At the r2SCAN level, the barium europium platinum oxide Ba4EuPt3O12 in C2/m shows a cell volume per atom of 15.3 Å^3/atom.